HSE06 gives RbK3Br4 (space group Cmmm) a calculated minimum direct energy gap of 5.62 eV, a calculated SOC-corrected band gap of 5.45 eV and a calculated lowest direct bandgap including spin-orbit interaction of 5.45 eV. r2SCAN predicts that BaZnO2 (space group Pnma) has a Zn quadrupolar coupling magnitude of 28.6 MHz and a highest Zn NQR frequency of 8.35 MHz. r2SCAN+rVV10 predicts that RbGeBr$_{3}$ (space group No. 33) has a mean Rb on-site force constant of 22 N/m, a mean Ge on-site force constant of 94 N/m and a mean Br on-site force constant of 43 N/m. BLYP predicts that the (11-20) surface of CsCaSbCl6 (space group P312) (3.5 Å film) (remark: doubtful: it includes the strain energy of another functional's geometry) has a surface energy γ of 0.13 J/m^2.